[r²SCAN] PbZrO4 (Pnc2): formation energy per atom = -2.3 eV atom⁻¹
[LMBJ] PNO (I212121), +1.6% uniaxial strain along [100]: calculated VBM–CBM gap = 7.1 eV
[r²SCAN] Sc6RuPt5 (Cmmm): B0 = 152 GPa
[r²SCAN] Sr2AlIrO6 (Fm-3m): d(log moment)/d(log volume) = 0.49, K = 189 GPa
[r²SCAN] La2NiPt3In2 (P3m1): shear modulus = 32.0 GPa, E-modulus = 84.6 GPa, transverse contraction ratio = 0.32, density = 11 g/cm³, K = 74.3 GPa, AU = 0.37
[HSE] Tl2MnOsO6 (Fm-3m): calculated VBM–CBM gap = 0.2 eV
[r²SCAN] TaWMo6 (P4/mmm): Ta 5d PDOS at EF (states/eV/Ta atom) = 0.26, W 5d PDOS at EF (states/eV/W atom) = 0.26, Mo 4d PDOS at EF (states/eV/Mo atom) = 0.37
[r2SCAN with HSE06 band edges] Ca3VN3 (Cmcm), sulfur at the nitrogen position (S_N), Wyckoff position 8g (0.19, 0.62, 0.25): emission linewidth at 300 K for hole capture by the 0 charge state = 0.39 eV
[r2SCAN+rVV10 with HSE06 band edges] film of SrTa4O11(10-12) on Ge3N4(10-10): Ev(SrTa4O11) - Ev(Ge3N4) = -1.06 eV, Ec(SrTa4O11) - Ec(Ge3N4) = 0.0303 eV
[r2SCAN+rVV10] C13H13BrN2O5 (P21): convex hull distance ΔE_hull = 341 meV atom⁻¹, cohesive energy Ec = 4.82 eV atom⁻¹, density = 1.78 g/cm³
[r²SCAN] BaGe2P2(001) slab (P42mc), top layer half a layer of Ba, then Ba and 2 Ge, from the bulk band edges: valence band maximum below the vacuum level = 2.4 eV
[r²SCAN] CoSn3 (I41/acd) (remark: metallic, and in good metals electrons carry most of the heat): speed of longitudinal sound waves = 3.78 km/s, shear wave velocity = 2.40 km/s, average speed of sound = 2.64 km/s, Debye characteristic temperature = 285 K, minimum phonon thermal conductivity = 0.63 W/m-K